First-principles data

formula  space group  method  result
P4mm PbTiO3(100) covered by Fm-3m Rb2Se(111)  -  r2SCAN+rVV10 with HSE06 band edges  valence offset (film less substrate) 1.56 eV; conduction offset (film less substrate) 1.34 eV
trigonal Np1 O6 Os1 Pb1  P-31c, no. 163  r2SCAN+U  energy above hull 104 meV/atom; density 8.79 g/cm³